C15H13ClN2OS (P-1, no. 2) / r2SCAN+rVV10 / mean Bader charge on carbon atoms 0.19 e / mean Bader charge on hydrogen atoms 0.10 e / mean Bader charge on oxygen atoms -1.15 e / mean Bader charge on nitrogen atoms -1.36 e / mean Bader charge on sulfur atoms -0.07 e / mean Bader charge on chlorine atoms -0.25 e
Rh2Ga2Ge (P-3m1, no. 164) / r2SCAN / mean Bader charge on rhodium atoms -0.73 e / mean Bader charge on gallium atoms 0.53 e / mean Bader charge on germanium atoms 0.39 e
MgMn5Cr(PO4)6 (P1) / r2SCAN+U / mean Bader charge on magnesium atoms 1.78 e / mean Bader charge on manganese atoms 1.82 e / mean Bader charge on chromium atoms 2.00 e / mean Bader charge on phosphorus atoms 3.89 e / mean Bader charge on oxygen atoms -1.51 e
CaY3Se4 (Cmmm) / r2SCAN / mean Bader charge on calcium atoms 1.41 e / mean Bader charge on yttrium atoms 1.71 e / mean Bader charge on selenium atoms -1.64 e
La2YRu (Pnma) / r2SCAN / mean Bader charge on lanthanum atoms 0.66 e / mean Bader charge on yttrium atoms 0.98 e / mean Bader charge on ruthenium atoms -2.29 e
Sc2Pd2Ge3 (Cmcm) / r2SCAN / mean Bader charge on scandium atoms 1.57 e / mean Bader charge on palladium atoms -0.69 e / mean Bader charge on germanium atoms -0.59 e
SrPtF5 (C2/c, no. 15) / r2SCAN / mean Bader charge on strontium atoms 1.76 e / mean Bader charge on platinum atoms 1.64 e / mean Bader charge on fluorine atoms -0.68 e
C11H16N2O2S (P-1, no. 2) / r2SCAN+rVV10 / mean Bader charge on carbon atoms 0.13 e / mean Bader charge on hydrogen atoms 0.05 e / mean Bader charge on oxygen atoms -1.40 e / mean Bader charge on nitrogen atoms -1.29 e / mean Bader charge on sulfur atoms 3.14 e
CaLaCuSn (F-43m, no. 216) / r2SCAN / mean Bader charge on calcium atoms 1.34 e / mean Bader charge on lanthanum atoms 1.32 e / mean Bader charge on copper atoms -0.94 e / mean Bader charge on tin atoms -1.72 e
Zr5Mn7 (P-1) / r2SCAN / mean Bader charge on zirconium atoms 0.92 e / mean Bader charge on manganese atoms -0.66 e
MgPdPtGa (F-43m, no. 216) / r2SCAN / mean Bader charge on magnesium atoms 1.63 e / mean Bader charge on palladium atoms -0.74 e / mean Bader charge on platinum atoms -1.46 e / mean Bader charge on gallium atoms 0.58 e
Li3Cr2(PO4)2F2 (P-1, no. 2) / r2SCAN+U / mean Bader charge on lithium atoms 0.91 e / mean Bader charge on chromium atoms 1.78 e / mean Bader charge on phosphorus atoms 3.89 e / mean Bader charge on oxygen atoms -1.55 e / mean Bader charge on fluorine atoms -0.82 e
Ca8CuIn2 (C2/m, no. 12) / r2SCAN / mean Bader charge on calcium atoms 1.17 e / mean Bader charge on copper atoms -3.25 e / mean Bader charge on indium atoms -3.08 e
SrHfTe3 (C2/m, no. 12) / r2SCAN+rVV10 / mean Bader charge on strontium atoms 1.47 e / mean Bader charge on hafnium atoms 1.89 e / mean Bader charge on tellurium atoms -1.12 e
ZrMoZn (R-3m) / r2SCAN / mean Bader charge on zirconium atoms 1.29 e / mean Bader charge on molybdenum atoms -0.69 e / mean Bader charge on zinc atoms -0.60 e
Ca3V2O8 (R-3m) / r2SCAN / mean Bader charge on calcium atoms 1.65 e / mean Bader charge on vanadium atoms 2.25 e / mean Bader charge on oxygen atoms -1.18 e
BaBiGaO4 (P21/m, no. 11) / r2SCAN / mean Bader charge on barium atoms 1.63 e / mean Bader charge on bismuth atoms 1.79 e / mean Bader charge on gallium atoms 1.86 e / mean Bader charge on oxygen atoms -1.32 e
MnNiCu2 (I-4m2, no. 119) / r2SCAN / mean Bader charge on manganese atoms 0.67 e / mean Bader charge on nickel atoms -0.29 e / mean Bader charge on copper atoms -0.19 e
Gd3NiGa5 (P-62m, no. 189) / r2SCAN / mean Bader charge on gadolinium atoms 1.40 e / mean Bader charge on nickel atoms -0.79 e / mean Bader charge on gallium atoms -0.68 e
Fr2NaScBr6 (Fm-3m, no. 225) / r2SCAN+rVV10 / mean Bader charge on francium atoms 0.87 e / mean Bader charge on sodium atoms 0.87 e / mean Bader charge on scandium atoms 1.93 e / mean Bader charge on bromine atoms -0.76 e
Al2CrO5 (C2/c, no. 15) / r2SCAN+U / mean Bader charge on aluminum atoms 2.59 e / mean Bader charge on chromium atoms 2.10 e / mean Bader charge on oxygen atoms -1.46 e
La3Pd6Zn2 (Im-3m, no. 229) / r2SCAN / mean Bader charge on lanthanum atoms 1.31 e / mean Bader charge on palladium atoms -0.66 e / mean Bader charge on zinc atoms 0.03 e
AuTi4N3 (P63/mmc, no. 194) / r2SCAN / mean Bader charge on gold atoms -1.17 e / mean Bader charge on titanium atoms 1.69 e / mean Bader charge on nitrogen atoms -1.86 e
NaHAt (P-1) / r2SCAN+rVV10 / mean Bader charge on sodium atoms 0.86 e / mean Bader charge on hydrogen atoms -0.03 e / mean Bader charge on astatine atoms -0.83 e